Computed values

[r²SCAN+rVV10] 3R-TaS2 (R3m): unit-cell volume (hexagonal axes, 9 atoms) = 176.3 Å³, volume per atom = 19.59 Å³
[PET-OMat-S (machine-learned potential)] SrMg4O5 (C2/m): unit-cell volume (Z = 2) = 233.6 Å³, volume per atom = 11.68 Å³